First-principles data

[PBE+D3(BJ)] BiSbSe2Te, 2D sheet, double layer, interlayer rotation 180°, Se–Se eclipsed across the interface: interlayer binding energy of the bilayer = 0.215 J m-2
[PBE+D3(BJ)] ScSbTe3, 2D sheet, bilayer, parallel stacking, Te over Sb: interlayer binding energy of the bilayer = 0.389 J m-2
[PBE+D3(BJ)] GeSSe, sheet, two layers, parallel, Se over Se: interlayer binding energy of the bilayer = 0.351 J m-2
[rev-vdW-DF2] ordered In0.5Ga0.5Te, 2D sheet, two stacked monolayers, same orientation, tellurium over hollow sites: interlayer binding energy of the bilayer = 0.242 J m-2
[PBE+D3(BJ)] InS, 2D sheet, bilayer, 180° twist, S above a hollow site: interlayer binding energy of the bilayer = 0.289 J m-2
[PBE+D3(BJ)] Bi2SSe2, sheet, two layers, parallel, Se over S: interlayer binding energy of the bilayer = 0.388 J m-2
[LDA] BP, 2D sheet, double layer, interlayer rotation 180°, B–B eclipsed across the interface: interlayer binding energy of the bilayer = 0.249 J m-2
[PBE+D3(BJ)] InTe, sheet, two layers, turned 180°, Te over Te: interlayer binding energy of the bilayer = 0.174 J m-2
[PBE+D3(BJ)] GaTe, 2D sheet, two stacked monolayers, same orientation, tellurium over hollow sites: interlayer binding energy of the bilayer = 0.307 J m-2
[LDA+SOC] BSb, 2D sheet, bilayer, 180° twist, Sb above a hollow site: interlayer binding energy of the bilayer = 1.312 J m-2
[PET-OMat-S+D3(BJ) (machine-learned potential)] PtSe2, 2D sheet, bilayer, parallel stacking, Se over Pt: interlayer binding energy of the bilayer = 0.483 J m-2
[PBE+D3(BJ)] PtSSe, 2D sheet, bilayer, parallel stacking, Se over Se: interlayer binding energy of the bilayer = 0.555 J m-2
[SevenNet-l3i5+D3(BJ) (machine-learned potential)] MoSSe, 2D sheet, bilayer, parallel stacking, S over Mo: interlayer binding energy of the bilayer = 0.512 J m-2
[PBE+D3(BJ)] Cr2S2Se, sheet, two layers, parallel, S over Cr (remark: doubtful: the reference from which the result counts may be unsound): interlayer binding energy of the bilayer = 0.583 J m-2
[PBE+D3(BJ)] Cd2AsBr, 2D sheet, double layer, interlayer rotation 180°, Cd–Cd eclipsed across the interface: interlayer binding energy of the bilayer = 0.189 J m-2